Computed values

formula, space group, case, method, remark, ΔH_f [eV per atom], experiment
rhombohedral Cs₃Na₃MgI₈, "R-3m, #166", -, r²SCAN+rVV10, -, -1.50, -
trigonal CdZn₂Te₃, "P3m1, #156", -, PBEsol, -, -0.38, -
cubic CmIn₃₁As₃₂, "P-43m, #215", -, r²SCAN+rVV10, -, -0.37, -
tetragonal Mg₂Pt₉Au, "P4/mmm, #123", -, PET-OMat-S (machine-learned potential), -, -0.38, -
Pb3SiO, Pm-3m, -, RPA@r²SCAN, -, -0.04, -
trigonal Cr₄Ga₂CN, "P-3m1, #164", -, r²SCAN, -, -0.28, -
Rb3Ca2BiO6, C2/m, -, r²SCAN, -, -2.01, -
orthorhombic CoNiSn, "Cmcm, #63", -, PBEsol, -, -0.07, -
rhombohedral Zn₃Tl₂Se₆, "R3, #146", -, PBEsol, -, -0.42, -
trigonal calcium orthotellurate, "P-31c, #163", -, r²SCAN, -, -2.59, -
cubic Cs₂KRhH₆, "Fm-3m, #225", -, HSE06, -, -0.38, -
MgRh, P4/nmm, no spin, r²SCAN, -, -0.18, -
cubic LiMg₂Tl, "Fm-3m, #225", -, r²SCAN, -, -0.15, -
tetragonal TlAgS₂, "I-42d, #122", -, r²SCAN+rVV10, -, -0.20, -
monoclinic LiZn₂Ta₂F₁₅, "P2/c, #13", -, r²SCAN, -, -3.19, -
α-germanium nitride, -, -, WC, doubtful: it includes the strain energy of another functional's geometry, -0.11, "Ge3N4 (phase not stated): formation enthalpy = -15.7 kcal/mol, or -0.0973 eV/atom (298 K)"
antifluorite rubidium oxide, -, -, SCAN+rVV10, -, -1.16, formation enthalpy = -78.9 kcal/mol (marked doubtful in source)
tetragonal ScMg₂Pd₉, "P4/mmm, #123", -, r²SCAN, -, -0.59, -
trigonal Cd₅TeSe₄, "P3m1, #156", -, r²SCAN+rVV10, -, -0.67, -
monoclinic Mn₃CoAsP₃, "Pm, #6", -, r²SCAN, -, -0.47, -
orthorhombic Ti₃Co₅Al₄, "Pmm2, #25", -, r²SCAN, doubtful: it includes the strain energy of another functional's geometry, -0.38, -
hexagonal CaRhO₃, "P6₃22, #182", -, r²SCAN, -, -1.86, -
tetragonal Mg₂HfZr₇Zn₂, "I4mm, #107", -, vdW-DF2, -, -0.08, -
monoclinic NaBaInTe₃, "P2₁/m, #11", -, r²SCAN+rVV10, -, -1.15, -